Li2Ag2Zn2GeSiO8 (P-4) / the study of doping limits (r²SCAN, against HSE06's band edges) / EC − EF at the n-type doping limit 1.00 eV / VBM-referenced Fermi energy at the hole-doping limit 0.64 eV / min(n-type doping limit below CBM, p-type doping limit above VBM) 0.64 eV
WMg3N4 (Pmn21) / the study of doping limits (r²SCAN, against HSE06's band edges) / EC − EF at the n-type doping limit 0.14 eV / VBM-referenced Fermi energy at the hole-doping limit 0.74 eV / min(n-type doping limit below CBM, p-type doping limit above VBM) 0.14 eV
Sn2Ga10O19 (Cmc21) / the study of doping limits (r²SCAN, against HSE06's band edges) / EC − EF at the n-type doping limit 1.05 eV / VBM-referenced Fermi energy at the hole-doping limit 2.07 eV
GaInCuAgTe4 (I-4) / the study of doping limits (r²SCAN+rVV10, against HSE06's band edges) / EC − EF at the n-type doping limit 0.52 eV / VBM-referenced Fermi energy at the hole-doping limit -0.23 eV / min(n-type doping limit below CBM, p-type doping limit above VBM) -0.23 eV